Computed values

compound	symmetry	method	remark	total magnetic moment [μB per formula unit]
monoclinic NiTi2As2O10	P21/c	r2SCAN	another spin order may be lower	2.00
cubic Mg4Mn12CdGa12	I-43m	PBE	another spin order may be lower	36.71
orthorhombic Pd3B2	Pbcn	r2SCAN	-	0.00
hexagonal RbNiBr3	P63/mmc	HSE06	not the ground state	2.0
monoclinic Rb2In3Re5O20	C2/c	r2SCAN	-	0.00
Cs3K2PuF9	P-3m1	r2SCAN	-	4.00
monoclinic MnFe2IrO8	P2	r2SCAN	-	0.11
monoclinic SrSn3Te4	Pm	r²SCAN+rVV10	-	0.00
hexagonal Li6B7C5	P-62m	PBE	-	0.00
rhombohedral BaSrTe2	R-3m	r2SCAN	-	0.00
hexagonal Cr2RhN	P-6m2	r2SCAN	-	0.00
cubic LiPt	Pm-3m	r2SCAN	-	0.00
tetragonal Fe6CoNi	P4/mmm	PBEsol	another spin order may be lower	17.53
hexagonal CuMnSc2O5	P-6m2	r²SCAN+U	the magnetic order is undecided	0.00
cubic TiW3	Fm-3m	PBE	-	0.00
PbV2O7	P-31c	r²SCAN+U	-	0.00
NiPd9In2	P4/mmm	r2SCAN	-	0.00
CsCoMnF6	Imma	r2SCAN	another spin order may be lower	7.00
LiZr4Rh4Cu3Sn4	P-43m	r²SCAN+rVV10	-	0.00
monoclinic KPtO(BO3)	P21/m	r2SCAN	-	0.00
tetragonal Rh6FeCuGa8	I4/mmm	N12	another spin order may be lower	1.40
cubic WSi2O7	Pa-3	r2SCAN	-	0.00
rhombohedral CdMnSe2	R3m	WC	another spin order may be lower	5.0
hexagonal IrSi3	P63mc	rev-vdW-DF2	-	0.00